Calculated properties

Calculations on Pd3Cu (space group Pm-3m) with optPBE-vdW yield a unit cell volume of 58.92 Å³ and a number of formula units Z of 1.
Calculations on tetragonal AuInSe2 (space group I-42m) with r2SCAN+rVV10 yield a unit cell volume of 444.3 Å³, a number of formula units Z of 4 and a volume per atom of 27.77 Å³.
Calculations on NaHSe (space group P21/m) with PET-OMAD-S (machine-learned potential) yield a unit cell volume of 112.5 Å³ and a number of atoms in the cell of 6.
Calculations on Sn2CGe (space group R3m) with PET-OMAD-S (machine-learned potential) yield a unit cell volume (hexagonal axes, Z = 3) of 259.4 Å³.
With MACE-MPA-0 (machine-learned potential), we obtain for tetragonal Ca4Zr3O10 (space group I4/mmm) a unit cell volume (Z = 2) of 495.9 Å³.
With r2SCAN, we obtain for monoclinic La2BrCl2 (space group C2/m) a unit cell volume (20 atoms) of 680.6 Å³.
Calculations on In2GaAlS6 (space group P-6m2) with SevenNet-0 (machine-learned potential) yield a unit cell volume of 215.6 Å³, a number of formula units Z of 1 and a volume per atom of 21.56 Å³.
Calculations on hexagonal Zr3NiCu2Al3 (space group P-62m) with MACE-MPA-0 (machine-learned potential) yield a unit cell volume (Z = 1) of 147.9 Å³ and a volume per atom of 16.43 Å³.